DFT results

* Ti3Te4 (space group C2/m), dilute limit of Al doping: r2SCAN+rVV10 (remark: it replaces Ti; with a chemical potential of -0.99 eV for the replaced atom) solution energy relative to the elemental solute 0.31 eV
* Au6GaGe2 (space group C2/m): r²SCAN average net Bader charge per Au atom -0.28 e, average net Bader charge per Ga atom 0.71 e, average net Bader charge per Ge atom 0.49 e
* RuPd (space group R-3m): PBEsol average volume per atom 14 Å³/atom
* MnPd2Au (space group Fm-3m): PBEsol+SOC mean density of states in a window of roughly ±0.2 eV centred on EF 0.282 states/eV per atom, maximum spin magnetic moment on a single atom 3.980 Bohr magnetons, max. abs. orbital moment on a single atom 0.015 Bohr magnetons